DFT results

* Sr2CaSb2 in P-3m1: r²SCAN cell volume V (Z = 1) 184.5 Å³, volume per atom 36.91 Å³
* indium gallium aluminum phosphide (InGaAlP$_{3}$) in P3m1: DFT-LDA cell volume V 128.9 Å³, number of formula units Z 1
* θ-Al2O3 in C2/m: GGA-PBE cell volume (20 atoms) 193.1 Å³, volume per atom 9.656 Å³
* rhodium oxide (Rh$_{2}$O$_{3}$) in P2$_{1}$/m: r²SCAN unit cell volume 121.3 Å³, number of formula units Z 2
* Nb$_{2}$Pd$_{3}$Pt$_{3}$ intermetallic in Pmmm: SevenNet-0 (machine-learned potential) unit cell volume 127.2 Å³, number of formula units Z 1, volume per atom 15.90 Å³
* Li$_{3}$PSe$_{4}$ in Pmn2$_{1}$: PET-MAD-S 1.6+D3(BJ) (machine-learned potential) cell volume V 358.4 Å³, number of formula units Z 2
* K$_{3}$Cr$_{2}$P$_{3}$S$_{12}$ in P2$_{1}$/c: r2SCAN+rVV10 cell volume V 2056 Å³, number of formula units Z 4
* Sr$_{3}$Ge$_{2}$O$_{7}$ in I4/mmm: r²SCAN cell volume V 291.4 Å³, number of formula units Z 2
* NbPd$_{7}$Pt$_{4}$ intermetallic in P$\bar{1}$: r²SCAN cell volume V 182.0 Å³, number of formula units Z 1, volume per atom 15.17 Å³
* SrMnPF in P4/nmm: r²SCAN cell volume V (8 atoms) 146.2 Å³, volume per atom 18.28 Å³
* titanium bismuth lanthanum oxide (TiBiLa$_{2}$O$_{6}$) in R3: GGA-PBEsol unit cell volume (hexagonal axes) 470.9 Å³, number of atoms in the cell 30
* Zn$_{5}$HgSe$_{3}$Te$_{3}$ in P3m1: r²SCAN conventional cell volume 320.8 Å³, number of formula units Z 1
* Zr2PtNiGe2 in R3m: MACE-MPA-0 (machine-learned potential) cell volume V (hexagonal axes, 18 atoms) 333.2 Å³
* potassium palladium phosphide (K$_{2}$PdP$_{2}$) in Cmcm: GGA-PBE volume of the conventional unit cell (20 atoms) 544.2 Å³
* Sr(OH)$_{2}$·2H$_{2}$O in Aea2: r2SCAN+rVV10 unit cell volume 416.2 Å³, number of formula units Z 4
* rubidium yttrium sulfide (RbYS$_{2}$) in R$\bar{3}$m: SevenNet-l3i5 (machine-learned potential) conventional cell volume (hexagonal axes, 12 atoms) 333.3 Å³, volume per atom 27.78 Å³
* Cs$_{2}$K$_{2}$Ag$_{2}$SbBi in Pm: GGA-PBE unit cell volume (Z = 1) 326.9 Å³, volume per atom 40.86 Å³
* PbSiCSn in R3m: r²SCAN unit cell volume (hexagonal axes) 268.5 Å³, number of formula units Z 3
* TaAl intermetallic in Cmmm: rev-vdW-DF2 unit cell volume (4 atoms) 66.70 Å³, volume per atom 16.67 Å³
* In$_{8}$N$_{2}$SbPAs$_{4}$ in P1: PET-MAD-S 1.6 (machine-learned potential) unit cell volume (16 atoms) 401.7 Å³, volume per atom 25.11 Å³
* Ba2ZrTiO6 in P4/mmm: PET-OMat-S (machine-learned potential) cell volume V 141.4 Å³, number of formula units Z 1, volume per atom 14.14 Å³
* YTeCl in P4/nmm: r2SCAN+rVV10 cell volume V (Z = 2) 151.0 Å³
* MgB$_{2}$O$_{4}$ in C2/c: r²SCAN unit cell volume 508.5 Å³, number of formula units Z 8
* scandium tantalum niobium germanide (Sc$_{2}$TaNbGe$_{2}$) in P$\bar{4}$m2: r²SCAN unit-cell volume 113.6 Å³, number of formula units Z 1
* W$_{2}$Au$_{10}$ZnPd$_{3}$ intermetallic in Amm2: MACE-MPA-0 (machine-learned potential) unit cell volume (Z = 2) 547.2 Å³, volume per atom 17.10 Å³
* rubidium copper tin chloride (RbCu$_{2}$SnCl$_{8}$) in P$\bar{1}$: r2SCAN+U+rVV10 volume of the unit cell (12 atoms) 314.3 Å³, volume per atom 26.19 Å³
* MoNbCu$_{3}$Al$_{3}$ intermetallic in P4mm: r²SCAN unit cell volume 113.8 Å³, number of formula units Z 1, volume per atom 14.22 Å³
* B$_{2}$Al$_{5}$As$_{4}$Sb$_{3}$ in R3m: PET-OMat-S (machine-learned potential) conventional cell volume (hexagonal axes, 42 atoms) 977.4 Å³, volume per atom 23.27 Å³
* HfZrGeTiO$_{8}$ in I$\bar{4}$: SevenNet-0 (machine-learned potential) unit cell volume 259.0 Å³, number of formula units Z 2
* potassium manganese vanadium oxide (KMnVO$_{4}$) in R3c: r2SCAN+U cell volume (hexagonal axes) 2204 Å³, number of atoms in the cell 126
* hafnium niobium nitride (Hf$_{5}$NbN$_{6}$) in P2/m: PET-OMat-S (machine-learned potential) unit cell volume 138.8 Å³, number of atoms in the cell 12
* Eu$_{2}$HgSeTe$_{2}$ in I4/mmm: SevenNet-l3i5 (machine-learned potential) unit cell volume (12 atoms) 395.8 Å³, volume per atom 32.98 Å³